First-principles data

With r2SCAN, we obtain for hexagonal Ba₄SrGa₅Sn [P-6m2, hexagonal] a states at the Fermi level per eV per atom of its element (Ba 5d) of 0.23, a states at the Fermi level per eV per atom of its element (Sr 4d) of 0.27, a states at the Fermi level per eV per atom of its element (Ga 4s) of 0.017, a states at the Fermi level per eV per atom of its element (Ga 4p) of 0.29, a states at the Fermi level per eV per atom of its element (Sn 5s) of 0.005 and a states at the Fermi level per eV per atom of its element (Sn 5p) of 0.38.